First-principles data

When DyGa3 (space group R-3m) is calculated with r2SCAN meta-GGA, the E above hull is 10 meV/atom, the DOS(E_F) is 0.27 per eV per atom, the unrenormalised electronic heat capacity coefficient is 2.52 mJ/(mol K²) and the calculated density is 8.17 g cm⁻³.
When AgIn2Y2 (space group Amm2, No. 38) is calculated with r2SCAN meta-GGA, the E above hull is 36 meV/atom, the cohesive energy (E_coh) is 3.70 eV/atom, the DOS(E_F) is 0.71 per eV per atom, the unrenormalised electronic heat capacity coefficient is 8.40 mJ/(mol K²) and the calculated density is 6.93 g cm⁻³.
When V3Ru3Rh2 (space group Pmmm) is calculated with r2SCAN meta-GGA, the E above hull is 95 meV/atom, the cohesive energy (E_coh) is 5.73 eV/atom, the DOS(E_F) is 0.92 per eV per atom, the unrenormalised electronic heat capacity coefficient is 17.36 mJ/(mol K²) and the calculated density is 10.16 g cm⁻³.
We ran r2SCAN meta-GGA on LaPd2CuGa2 (space group Cmmm) and found that its E above hull is 65 meV/atom, its cohesive energy (E_coh) is 4.28 eV/atom, its DOS(E_F) is 0.64 per eV per atom, its unrenormalised electronic heat capacity coefficient is 9.00 mJ/(mol K²) and its calculated density is 8.64 g cm⁻³.
We ran r2SCAN meta-GGA on Al3Ni12Ti (space group P4/mmm, No. 123) and found that its E above hull is 0.0 meV/atom, its cohesive energy (E_coh) is 4.90 eV/atom, its DOS(E_F) is 0.58 per eV per atom, its unrenormalised electronic heat capacity coefficient is 22.1 mJ/(mol K²) and its calculated density is 7.82 g cm⁻³.
We ran r2SCAN meta-GGA on LaNi2GeSb (space group P4/nmm) and found that its E above hull is 8 meV/atom, its cohesive energy (E_coh) is 4.69 eV/atom, its DOS(E_F) is 0.45 per eV per atom, its unrenormalised electronic heat capacity coefficient is 5.30 mJ/(mol K²), its calculated density is 8.06 g cm⁻³ and its formation energy per atom including spin-orbit coupling is -0.761 eV/atom.
We ran r2SCAN meta-GGA on CaYAu2 (space group P4/mmm) and found that its E above hull is 31 meV/atom, its cohesive energy (E_coh) is 4.14 eV/atom, its DOS(E_F) is 0.65 per eV per atom, its unrenormalised electronic heat capacity coefficient is 6.16 mJ/(mol K²), its calculated density is 9.27 g cm⁻³ and its formation energy per atom including spin-orbit coupling is -0.898 eV/atom.
We ran r2SCAN meta-GGA on Mg2MoPd9 (space group P4/mmm) and found that its E above hull is 12 meV/atom, its cohesive energy (E_coh) is 4.17 eV/atom, its DOS(E_F) is 0.64 per eV per atom, its unrenormalised electronic heat capacity coefficient is 18.1 mJ/(mol K²) and its calculated density is 10.12 g cm⁻³.